Formula & Symmetry & Functional & Remark & Result \\
\hline
Co₃Pd₃Pt₂ & Cmmm & r2SCAN meta-GGA & - & E_hull 33 meV atom⁻¹; cohesive energy of the solid 4.79 eV/atom; total DOS at the Fermi energy 0.58 per eV per atom; unrenormalized Sommerfeld coefficient γ0 10.96 mJ/(mol K²); ρ 13.32 g/cm3; ΔHf (incl. SOC) -0.051 eV/atom \\
IrPdPt3 & P-1 & r2SCAN meta-GGA & - & E_hull 49 meV atom⁻¹; cohesive energy of the solid 5.63 eV/atom; total DOS at the Fermi energy 1.52 per eV per atom; unrenormalized Sommerfeld coefficient γ0 17.95 mJ/(mol K²); ρ 19.62 g/cm3; ΔHf (incl. SOC) 0.021 eV/atom \\
MgPdSn₂ & Cmcm & r2SCAN meta-GGA & - & E_hull 92 meV atom⁻¹; cohesive energy of the solid 3.40 eV/atom; total DOS at the Fermi energy 0.33 per eV per atom; unrenormalized Sommerfeld coefficient γ0 3.12 mJ/(mol K²); ρ 7.08 g/cm3; ΔHf (incl. SOC) -0.316 eV/atom \\
La₃Ru₃Ga & Cmcm & r2SCAN meta-GGA & - & E_hull 70 meV atom⁻¹; cohesive energy of the solid 5.13 eV/atom; total DOS at the Fermi energy 0.60 per eV per atom; unrenormalized Sommerfeld coefficient γ0 9.94 mJ/(mol K²); ρ 8.37 g/cm3 \\
SmFeSi & P4/nmm & r2SCAN meta-GGA & - & E_hull 62 meV atom⁻¹; total DOS at the Fermi energy 0.68 per eV per atom; unrenormalized Sommerfeld coefficient γ0 4.83 mJ/(mol K²); ρ 6.82 g/cm3; non-4f contribution to the total magnetic moment 0.00 μB per formula unit \\
Ge₂TaNbS₄ & P-6m2 & r2SCAN meta-GGA & - & E_hull 132 meV atom⁻¹; cohesive energy of the solid 5.03 eV/atom; total DOS at the Fermi energy 0.29 per eV per atom; unrenormalized Sommerfeld coefficient γ0 5.44 mJ/(mol K²); ρ 5.80 g/cm3; ΔHf (incl. SOC) -0.785 eV/atom \\
YTaIr₂Al & I-4m2 & r2SCAN meta-GGA & - & E_hull 38 meV atom⁻¹; cohesive energy of the solid 6.84 eV/atom; total DOS at the Fermi energy 1.03 per eV per atom; unrenormalized Sommerfeld coefficient γ0 12.10 mJ/(mol K²); ρ 11.88 g/cm3; ΔHf (incl. SOC) -0.867 eV/atom \\
HoAuAl & Pnma & r2SCAN meta-GGA & 4f levels left out & E_hull 0.0 meV atom⁻¹; total DOS at the Fermi energy 0.49 per eV per atom; unrenormalized Sommerfeld coefficient γ0 3.45 mJ/(mol K²); ρ 10.57 g/cm3; ΔHf (incl. SOC) -0.895 eV/atom \\
Y₂PdPtGa₄ & Amm2 & r2SCAN meta-GGA & - & E_hull 2 meV atom⁻¹; cohesive energy of the solid 4.61 eV/atom; total DOS at the Fermi energy 0.36 per eV per atom; unrenormalized Sommerfeld coefficient γ0 6.88 mJ/(mol K²); ρ 8.60 g/cm3; ΔHf (incl. SOC) -0.931 eV/atom \\
SrAgAs & I4₁md & r2SCAN+rVV10 & - & E_hull 75 meV atom⁻¹; cohesive energy of the solid 3.57 eV/atom; total DOS at the Fermi energy 0.03 per eV per atom; unrenormalized Sommerfeld coefficient γ0 0.21 mJ/(mol K²); ρ 5.96 g/cm3 \\
Sc₄Hf & Cmmm & r2SCAN meta-GGA & - & E_hull 110 meV atom⁻¹; cohesive energy of the solid 4.39 eV/atom; total DOS at the Fermi energy 1.12 per eV per atom; unrenormalized Sommerfeld coefficient γ0 13.25 mJ/(mol K²); ρ 4.95 g/cm3; ΔHf (incl. SOC) 0.107 eV/atom \\
La12Cu5Ga & Immm & r2SCAN meta-GGA & - & E_hull 46 meV atom⁻¹; cohesive energy of the solid 3.99 eV/atom; total DOS at the Fermi energy 1.29 per eV per atom; unrenormalized Sommerfeld coefficient γ0 54.9 mJ/(mol K²); ρ 6.47 g/cm3 \\
FeNi2InC & P4/mmm & r2SCAN meta-GGA & - & E_hull 131 meV atom⁻¹; cohesive energy of the solid 4.80 eV/atom; total DOS at the Fermi energy 0.39 per eV per atom; unrenormalized Sommerfeld coefficient γ0 4.60 mJ/(mol K²); ρ 8.61 g/cm3 \\
Tl₂AgCuF₈ & P-1 & r2SCAN+U & - & E_hull 74 meV atom⁻¹; total DOS at the Fermi energy 0.11 per eV per atom; unrenormalized Sommerfeld coefficient γ0 3.0 mJ/(mol K²); ρ 7.09 g/cm3; ΔHf (incl. SOC) -1.762 eV/atom \\
Mg₂Ru₂SnGe & P4mm & r2SCAN meta-GGA & - & E_hull 16 meV atom⁻¹; cohesive energy of the solid 4.14 eV/atom; total DOS at the Fermi energy 0.35 per eV per atom; unrenormalized Sommerfeld coefficient γ0 4.92 mJ/(mol K²); ρ 6.56 g/cm3; ΔHf (incl. SOC) -0.276 eV/atom \\
Mn₃Pd₂Te₈ & C2/m & r2SCAN+rVV10 & - & E_hull 95 meV atom⁻¹; cohesive energy of the solid 3.36 eV/atom; total DOS at the Fermi energy 0.50 per eV per atom; unrenormalized Sommerfeld coefficient γ0 15.3 mJ/(mol K²); ρ 6.99 g/cm3; ΔHf (incl. SOC) -0.336 eV/atom \\
La₇Ru₄C₉ & C2/m & r2SCAN meta-GGA & - & E_hull 0.0 meV atom⁻¹; cohesive energy of the solid 6.43 eV/atom; total DOS at the Fermi energy 0.41 per eV per atom; unrenormalized Sommerfeld coefficient γ0 19.2 mJ/(mol K²); ρ 6.78 g/cm3 \\
YMgPdAu & F-43m & r2SCAN meta-GGA & - & E_hull 46 meV atom⁻¹; cohesive energy of the solid 4.13 eV/atom; total DOS at the Fermi energy 0.57 per eV per atom; unrenormalized Sommerfeld coefficient γ0 5.40 mJ/(mol K²); ρ 8.76 g/cm3; ΔHf (incl. SOC) -0.801 eV/atom \\
Ca2RuIr3Ge4 & P-4m2 & r2SCAN meta-GGA & - & E_hull 52 meV atom⁻¹; cohesive energy of the solid 5.39 eV/atom; total DOS at the Fermi energy 0.42 per eV per atom; unrenormalized Sommerfeld coefficient γ0 9.9 mJ/(mol K²); ρ 9.67 g/cm3; ΔHf (incl. SOC) -0.639 eV/atom \\
VMnFeRu & F-43m & r2SCAN meta-GGA & - & E_hull 111 meV atom⁻¹; cohesive energy of the solid 4.82 eV/atom; total DOS at the Fermi energy 0.93 per eV per atom; unrenormalized Sommerfeld coefficient γ0 8.76 mJ/(mol K²); ρ 8.47 g/cm3 \\
La6Ir3Ga & P21/m & r2SCAN meta-GGA & - & E_hull 25 meV atom⁻¹; cohesive energy of the solid 5.48 eV/atom; total DOS at the Fermi energy 0.60 per eV per atom; unrenormalized Sommerfeld coefficient γ0 14.1 mJ/(mol K²); ρ 8.20 g/cm3; ΔHf (incl. SOC) -0.672 eV/atom \\
Ca2Ir2ZnAl3 & Cm & r2SCAN meta-GGA & - & E_hull 57 meV atom⁻¹; cohesive energy of the solid 4.50 eV/atom; total DOS at the Fermi energy 0.47 per eV per atom; unrenormalized Sommerfeld coefficient γ0 8.96 mJ/(mol K²); ρ 6.37 g/cm3; ΔHf (incl. SOC) -0.658 eV/atom \\
Ca₂GaBi₄ & I4/mmm & r2SCAN+rVV10 & - & E_hull 87 meV atom⁻¹; cohesive energy of the solid 2.99 eV/atom; total DOS at the Fermi energy 0.34 per eV per atom; unrenormalized Sommerfeld coefficient γ0 5.67 mJ/(mol K²); ρ 7.65 g/cm3; ΔHf (incl. SOC) -0.473 eV/atom \\
NiCuAu & C2/m & r2SCAN meta-GGA & - & E_hull 89 meV atom⁻¹; cohesive energy of the solid 3.94 eV/atom; total DOS at the Fermi energy 0.47 per eV per atom; unrenormalized Sommerfeld coefficient γ0 3.33 mJ/(mol K²); ρ 13.4 g/cm3; ΔHf (incl. SOC) 0.036 eV/atom \\
LaMgZn₂Al & I-4m2 & r2SCAN meta-GGA & - & E_hull 8 meV atom⁻¹; cohesive energy of the solid 2.82 eV/atom; total DOS at the Fermi energy 0.48 per eV per atom; unrenormalized Sommerfeld coefficient γ0 5.65 mJ/(mol K²); ρ 5.03 g/cm3 \\
Zr₅BN₄ & I4/m & r2SCAN meta-GGA & - & E_hull 20 meV atom⁻¹; cohesive energy of the solid 7.10 eV/atom; total DOS at the Fermi energy 0.26 per eV per atom; unrenormalized Sommerfeld coefficient γ0 6.2 mJ/(mol K²); ρ 6.93 g/cm3 \\
La₅Mg₄Cu₄ & I4/m & r2SCAN meta-GGA & - & E_hull 65 meV atom⁻¹; cohesive energy of the solid 3.34 eV/atom; total DOS at the Fermi energy 0.88 per eV per atom; unrenormalized Sommerfeld coefficient γ0 26.8 mJ/(mol K²); ρ 5.39 g/cm3 \\
Pd₄PtCu₇ & P-3m1 & r2SCAN meta-GGA & - & E_hull 56 meV atom⁻¹; cohesive energy of the solid 4.19 eV/atom; total DOS at the Fermi energy 0.42 per eV per atom; unrenormalized Sommerfeld coefficient γ0 12.0 mJ/(mol K²); ρ 11.23 g/cm3; ΔHf (incl. SOC) -0.078 eV/atom \\
Ag₂HgGeO₄ & Fmm2 & r2SCAN meta-GGA & - & E_hull 72 meV atom⁻¹; cohesive energy of the solid 3.46 eV/atom; total DOS at the Fermi energy 0.04 per eV per atom; unrenormalized Sommerfeld coefficient γ0 0.64 mJ/(mol K²); ρ 7.55 g/cm3; ΔHf (incl. SOC) -0.776 eV/atom \\
MgRhCu & Imma & r2SCAN meta-GGA & - & E_hull 86 meV atom⁻¹; cohesive energy of the solid 3.91 eV/atom; total DOS at the Fermi energy 0.69 per eV per atom; unrenormalized Sommerfeld coefficient γ0 4.89 mJ/(mol K²); ρ 7.11 g/cm3 \\
ErPd₂Si & Pnma & r2SCAN meta-GGA & - & E_hull 0.0 meV atom⁻¹; total DOS at the Fermi energy 0.31 per eV per atom; unrenormalized Sommerfeld coefficient γ0 2.96 mJ/(mol K²); ρ 9.88 g/cm3 \\
BaTiSeS₂ & P4/mmm & r2SCAN meta-GGA & - & E_hull 82 meV atom⁻¹; cohesive energy of the solid 4.84 eV/atom; total DOS at the Fermi energy 0.18 per eV per atom; unrenormalized Sommerfeld coefficient γ0 2.05 mJ/(mol K²); ρ 4.63 g/cm3 \\